{"formula": "Ba3O9Os2", "sg": "R-3m, no. 166", "xc": "PBE", "total magnetic moment [μB per formula unit]": 0.00}